DFT results

DFT-PBEsol predicts that Mn2NbHf (No. 225) has a cell volume of 231.4 Å³ and a number of formula units Z of 4.